Crystal; Space group; Case; Functional; Remark; Result
CdMgS₂; #156; -; r²SCAN+SOC; -; E_g (r2SCAN+SOC) 2.48 eV
K2PdCu2Cl8; C2/m; -; PET-OMat-S (machine-learned potential); without LO-TO splitting; highest Γ-point phonon frequency 346 cm^-1
Ag₂F₈NiRh; #10; for T = 300 K; r²SCAN+U; -; "lattice contribution to the thermal conductivity 1.7 W/m·K; k_L (no isotope scattering) 1.7 W/m·K; lattice thermal conductivity at a grain size of 100 nm 1.6 W/m·K; lattice component of thermal diffusivity 0.66 mm²/s; isochoric heat capacity per unit volume 2.59 MJ/(m³ K); anharmonic phonon line width in % of frequency (heat-capacity-weighted average) 7.5"
CuNi₂Pt; #123; -; r²SCAN+rVV10; -; total magnetic moment per atom 0.4 Bohr magnetons per atom
Ni12SnSb3; P4/mmm; -; r2SCAN; -; atomic volume 13 A^3/atom
Bi₃CuPd₁₂; #123; -; r2SCAN; -; "4d-projected local density of states at the Fermi level per eV per palladium atom 0.44; 3d-projected local density of states at the Fermi level per eV per copper atom 0.19; 6s-projected local density of states at the Fermi level per eV per bismuth atom 0.027; 6p-projected local density of states at the Fermi level per eV per bismuth atom 0.23"
K₃LuNb₂O₈; #164; -; r²SCAN+D3(BJ)-ATM; without LO-TO splitting; highest Γ-point phonon frequency 902 cm^-1
GaIr₅Ta₄; #47; -; r2SCAN; -; enthalpy of formation -0.6 eV per atom
Al₂Co₂Cu₃; #107; -; PBEsol; -; enthalpy of formation -0.2 eV per atom
C₃NbTiW; #156; -; HSE06; without LO-TO splitting; highest Γ-point phonon frequency 725 cm^-1
(010)-oriented BGd surface; #63; -; r2SCAN; -; surface formation energy 0.8 J/m2
Co₃Fe₃Rh₂; #123; double counting: fixed, bands: r2scan, kelvin: 600; r²SCAN+DMFT at 600 K with a fixed double counting; -; "relative resistivity variation (assumed scattering rate 1/τ → 0.1/τ) 9 %; DMFT power factor in the paramagnetic state at 600 K 0.0 μW/(cm K²); electron thermal conductivity at 600 K from dynamical mean-field theory 21.0 W/m·K"
As₂Ga₂InN; #44; shear strain of +2.25% between the [100] and [001] directions; PET-OMAD-S (machine-learned potential); -; lowest optical phonon frequency at Γ (imaginary shown as negative) 55.98 cm^-1
Ag₂InY₅; #140; -; r2SCAN; -; "EFG tensor eigenvalue V_zz for Ag -4.92 ×10²¹ V/m²; asymmetry parameter of the electric field gradient at Ag 0.12; EFG tensor eigenvalue V_zz for In -0.43 ×10²¹ V/m²; asymmetry parameter of the electric field gradient at In 0.00; size of the In NMR quadrupolar coupling C_Q 8.05 MHz; highest-frequency In NQR line 1.34 MHz"
Fe₁₃Si₂; #2; -; r2SCAN; -; total magnetic moment per atom 2.2 Bohr magnetons per atom
GaNOZn; #26; -; r2SCAN; -; "peak center of the strongest Raman line 637 cm^-1; strongest Raman peak area as % of total spectral area 35; Raman scattering efficiency S of the strongest mode 120 ×10⁻⁹ per cm per sr; differential Raman cross section per unit volume summed over all lines 340 ×10⁻⁹ per cm per sr; isotropic average of the electronic dielectric tensor 4.93"
Al₂Ni; #139; -; r²SCAN with the coupling to phonons; -; electronic heat capacity coefficient calculated with r2SCAN, after any correction for spin-orbit interaction 3.40 mJ/(mol K²)
Mg2Ti; P-3m1; -; r2SCAN; -; "shear modulus 29.4 GPa; Young's modulus E 75.5 GPa; Poisson's ratio 0.28; density 2.62 g cm⁻³; bulk modulus 57.3 GPa; universal anisotropy index A^U 1.6"
Ru₃Sn₂Ta₂; #160; -; r2SCAN; signs depend on the cell's orientation; "e15 coefficient 0.37 C/m²; e22 coefficient 1.11 C/m²; e31 coefficient 0.27 C/m²; e33 coefficient -0.55 C/m²"
NaSr3SbO6; R-3c; at 600 K; r2SCAN; -; "κ_L along a 2.4 W/m·K; κ_L,b 2.4 W/m·K; lattice part of the thermal conductivity along c 2.8 W/m·K"
MoIr2; Pnma; -; r2SCAN; -; density of states at the Fermi level with spin-orbit coupling 0.37 per eV per atom
(121)-oriented rubidium bisulfide surface; #87; -; r²SCAN+rVV10; -; surface formation energy 0.3 J/m2
F₆LiNaZr; #149; -; r²SCAN+D3(BJ); doubtful; directionally averaged hole effective mass (harmonic mean) 6.684 m_0
As₂Mg₄O; #139; -; r2SCAN; -; "formation energy relative to the convex hull 88 meV atom⁻¹; cohesive energy per atom 3.53 eV per atom; density 3.80 g cm⁻³"